Crystal  Space group  Method  Result
Ag4Cu3Al  R3m  SevenNet-0 (machine-learned potential)  cell volume (hexagonal axes, 24 atoms) 374.4 Å³
AgScZr2  Pmm2  LDA  cell volume (Z = 1) 80.63 Å³
WMo2N3  P-3m1  PET-MAD-S 1.6 (machine-learned potential)  cell volume 119.8 Å³; number of formula units Z 2
Sc4AgAuHgAl  C2/m  r2SCAN  cell volume (32 atoms) 644.4 Å³
Pb3Hf2SnO9  P3m1  PBEsol  cell volume 209.8 Å³; number of atoms in the cell 15
LaAgOS  P3m1  PW91  cell volume 89.33 Å³; number of formula units Z 1; volume per atom 22.33 Å³
HfZr3NbN5  I4mm  r2SCAN  cell volume (20 atoms) 234.2 Å³
MgCdHg2S4  Pm  PBEsol  cell volume 195.6 Å³; number of atoms in the cell 8
NbS2Br2  P-1  r2SCAN+rVV10  cell volume 244.6 Å³; number of formula units Z 2
HfCrSi2  Pbam  r2SCAN  cell volume (48 atoms) 695.5 Å³; volume per atom 14.49 Å³
Ca2MnNbO6  P21/c  r2SCAN  cell volume (20 atoms) 232.2 Å³; volume per atom 11.61 Å³
Y3CoAl3Sn2  P-62m  r2SCAN+rVV10  cell volume 190.3 Å³; number of atoms in the cell 9
SrAgLaIn  P4mm  r2SCAN  cell volume 121.7 Å³; number of atoms in the cell 4; volume per atom 30.44 Å³
TaZrW2C4  P2/m  PET-OMAD-S (machine-learned potential)  cell volume 87.27 Å³; number of atoms in the cell 8
Zr2PtCuAl4  Amm2  PET-MAD-S 1.6 (machine-learned potential)  cell volume 266.7 Å³; number of atoms in the cell 16
CuSBr  P21/c  r2SCAN+D4  cell volume 287.3 Å³; number of atoms in the cell 12